First-principles data

| compound | symmetry | method | result |
|---|---|---|---|
| Ti2IrPtSi4 | Pm | DFT-PBE | cell volume V (8 atoms) 117.1 Å³; volume per atom 14.64 Å³ |
| La22YThOTe46 | P1 | DFT-r2SCAN | volume of the unit cell 2315 Å³; number of formula units Z 1; volume per atom 32.60 Å³ |
| LaAgPb | P63mc | optPBE-vdW | volume of the unit cell 169.2 Å³; number of formula units Z 2; volume per atom 28.20 Å³ |
| LaAu2Li2 | I4/mmm | DFT-r2SCAN | unit cell volume (Z = 2) 211.7 Å³ |